When C26H24CoN2O12 [P-1, No. 2] is calculated with r2SCAN+rVV10, the average volume of nitrogen atoms by Bader partitioning is 13.2 Å^3, the average volume of hydrogen atoms by Bader partitioning is 4.2 Å^3, the average volume of cobalt atoms by Bader partitioning is 9.1 Å^3, the average volume of carbon atoms by Bader partitioning is 9.6 Å^3 and the average volume of oxygen atoms by Bader partitioning is 16.8 Å^3.

We ran r2SCAN+rVV10 on Rb4OIBr [Cmcm, No. 63] and found that its average volume of rubidium atoms by Bader partitioning is 29.3 Å^3, its average volume of oxygen atoms by Bader partitioning is 19.8 Å^3, its average volume of iodine atoms by Bader partitioning is 60.7 Å^3 and its average volume of bromine atoms by Bader partitioning is 51.4 Å^3.

We ran DFT-r2SCAN on ZrMg5 [P-1, No. 2] and found that its average volume of magnesium atoms by Bader partitioning is 15.7 Å^3 and its average volume of zirconium atoms by Bader partitioning is 54.1 Å^3.

We ran r2SCAN+U on BiMnO5P [P-1, No. 2] and found that its average volume of bismuth atoms by Bader partitioning is 19.6 Å^3, its average volume of manganese atoms by Bader partitioning is 10.3 Å^3, its average volume of phosphorus atoms by Bader partitioning is 2.8 Å^3 and its average volume of oxygen atoms by Bader partitioning is 14.5 Å^3.

When Mg5Sc7 [Cm, No. 8] is calculated with DFT-r2SCAN, the average volume of scandium atoms by Bader partitioning is 22.1 Å^3 and the average volume of magnesium atoms by Bader partitioning is 25.0 Å^3.

When C4H6O6 [P-1] is calculated with r2SCAN+rVV10, the average volume of carbon atoms by Bader partitioning is 5.1 Å^3, the average volume of hydrogen atoms by Bader partitioning is 2.9 Å^3 and the average volume of oxygen atoms by Bader partitioning is 15.0 Å^3.

We ran DFT-r2SCAN on Na2GeS3 [P21/c, No. 14] and found that its average volume of sodium atoms by Bader partitioning is 10.2 Å^3, its average volume of germanium atoms by Bader partitioning is 12.8 Å^3 and its average volume of sulfur atoms by Bader partitioning is 35.9 Å^3.

When Al8La3Ca [R3m, No. 160] is calculated with DFT-r2SCAN, the average volume of calcium atoms by Bader partitioning is 14.5 Å^3, the average volume of lanthanum atoms by Bader partitioning is 23.8 Å^3 and the average volume of aluminum atoms by Bader partitioning is 22.4 Å^3.

When Ba2GeTe2F2 [P-4m2, No. 115] is calculated with r2SCAN+rVV10, the average volume of barium atoms by Bader partitioning is 25.9 Å^3, the average volume of germanium atoms by Bader partitioning is 25.7 Å^3, the average volume of tellurium atoms by Bader partitioning is 46.9 Å^3 and the average volume of fluorine atoms by Bader partitioning is 15.1 Å^3.

We ran DFT-r2SCAN on GaRuNb [P-62m, No. 189] and found that its average volume of niobium atoms by Bader partitioning is 13.9 Å^3, its average volume of ruthenium atoms by Bader partitioning is 18.6 Å^3 and its average volume of gallium atoms by Bader partitioning is 13.9 Å^3.

We ran DFT-r2SCAN on Au2PtNiBa6 [R3, No. 146] and found that its average volume of barium atoms by Bader partitioning is 37.7 Å^3, its average volume of nickel atoms by Bader partitioning is 40.8 Å^3, its average volume of platinum atoms by Bader partitioning is 45.2 Å^3 and its average volume of gold atoms by Bader partitioning is 49.0 Å^3.

We ran r2SCAN+rVV10 on Ag2SbBr6 [Pnnm] and found that its average volume of silver atoms by Bader partitioning is 18.9 Å^3, its average volume of antimony atoms by Bader partitioning is 19.0 Å^3 and its average volume of bromine atoms by Bader partitioning is 33.5 Å^3.

When SnRh2Sb [P21/m, No. 11] is calculated with DFT-r2SCAN, the average volume of rhodium atoms by Bader partitioning is 18.4 Å^3, the average volume of tin atoms by Bader partitioning is 18.4 Å^3 and the average volume of antimony atoms by Bader partitioning is 19.1 Å^3.

When Ga4Pt3TiY2 [P-4m2, No. 115] is calculated with DFT-r2SCAN, the average volume of yttrium atoms by Bader partitioning is 15.7 Å^3, the average volume of titanium atoms by Bader partitioning is 11.6 Å^3, the average volume of platinum atoms by Bader partitioning is 26.0 Å^3 and the average volume of gallium atoms by Bader partitioning is 16.0 Å^3.

We ran DFT-r2SCAN on ordered Zr0.5Ti0.5As0.5P0.5 [P63mc, No. 186] and found that its average volume of zirconium atoms by Bader partitioning is 13.8 Å^3, its average volume of titanium atoms by Bader partitioning is 10.1 Å^3, its average volume of arsenic atoms by Bader partitioning is 25.0 Å^3 and its average volume of phosphorus atoms by Bader partitioning is 22.4 Å^3.

When Sn2Al2Ca2O9 [Pbcn, No. 60] is calculated with DFT-r2SCAN, the average volume of calcium atoms by Bader partitioning is 11.6 Å^3, the average volume of aluminum atoms by Bader partitioning is 3.5 Å^3, the average volume of tin atoms by Bader partitioning is 10.2 Å^3 and the average volume of oxygen atoms by Bader partitioning is 14.9 Å^3.

When ReCaBr6 [R-3, No. 148] is calculated with r2SCAN+rVV10, the average volume of calcium atoms by Bader partitioning is 14.1 Å^3, the average volume of rhenium atoms by Bader partitioning is 15.0 Å^3 and the average volume of bromine atoms by Bader partitioning is 33.9 Å^3.

When CuPt2Pd [R-3m, No. 166] is calculated with DFT-r2SCAN, the average volume of palladium atoms by Bader partitioning is 14.3 Å^3, the average volume of platinum atoms by Bader partitioning is 16.2 Å^3 and the average volume of copper atoms by Bader partitioning is 10.7 Å^3.

When FeRhIrZn [F-43m] is calculated with DFT-r2SCAN, the average volume of iron atoms by Bader partitioning is 9.6 Å^3, the average volume of rhodium atoms by Bader partitioning is 15.6 Å^3, the average volume of iridium atoms by Bader partitioning is 18.3 Å^3 and the average volume of zinc atoms by Bader partitioning is 9.9 Å^3.

When Ca2Cu4SnGe3 [P-4m2] is calculated with DFT-r2SCAN, the average volume of calcium atoms by Bader partitioning is 13.9 Å^3, the average volume of copper atoms by Bader partitioning is 16.4 Å^3, the average volume of tin atoms by Bader partitioning is 23.1 Å^3 and the average volume of germanium atoms by Bader partitioning is 21.7 Å^3.

We ran r2SCAN+rVV10 on V2MnSe4S2 [R3m, No. 160] and found that its average volume of manganese atoms by Bader partitioning is 9.7 Å^3, its average volume of vanadium atoms by Bader partitioning is 9.9 Å^3, its average volume of selenium atoms by Bader partitioning is 25.7 Å^3 and its average volume of sulfur atoms by Bader partitioning is 23.0 Å^3.

We ran r2SCAN+U on NiZn2AsO6 [C2/c, No. 15] and found that its average volume of zinc atoms by Bader partitioning is 10.1 Å^3, its average volume of nickel atoms by Bader partitioning is 7.6 Å^3, its average volume of arsenic atoms by Bader partitioning is 5.9 Å^3 and its average volume of oxygen atoms by Bader partitioning is 11.5 Å^3.

We ran r2SCAN+rVV10 on Bi5Sb7 [Cm, No. 8] and found that its average volume of bismuth atoms by Bader partitioning is 32.0 Å^3 and its average volume of antimony atoms by Bader partitioning is 33.4 Å^3.

We ran r2SCAN+rVV10 on Pd2SI2 [I41/amd] and found that its average volume of palladium atoms by Bader partitioning is 21.6 Å^3, its average volume of sulfur atoms by Bader partitioning is 18.2 Å^3 and its average volume of iodine atoms by Bader partitioning is 43.9 Å^3.